First-principles data

Ta2TiC3 (space group P-3m1) by PBEsol -> E_f -0.8 eV per atom
wurtzite manganous oxide by HSE06 -> E_f -1.9 eV per atom [expt.: MnO (Fm-3m): formation enthalpy = -384.9 kJ/mol (298 K)]
antiperovskite InSc3C (space group Pm-3m) by r2SCAN -> E_f -0.9 eV per atom
BiRbS2 (space group R-3m) by r2SCAN -> E_f -0.9 eV per atom
ordered Sr1.5Ca0.5SiS4 (space group P1) by r2SCAN -> E_f -1.8 eV per atom
Ru3Mn3NaP4 (space group P-6m2) by PBE -> E_f -0.5 eV per atom
Nb3Ti2N5 (space group P-6m2) by r2SCAN+rVV10 (remark: doubtful: it includes the strain energy of another functional's geometry) -> E_f -1.4 eV per atom
Al4Zr3C6 (space group R-3m) by r2SCAN -> E_f -0.6 eV per atom